Simulation summary

## Ag2GeSe2S in Cmc21
r2SCAN and r2SCAN+rVV10 results
remark: signs depend on the cell's orientation
electro-optic coefficient r33: -8.02 pm/V
electro-optic coefficient r51: 5.71 pm/V
electro-optic coefficient r23: 5.55 pm/V
electro-optic coefficient r13: 5.30 pm/V
electro-optic coefficient r42: 4.05 pm/V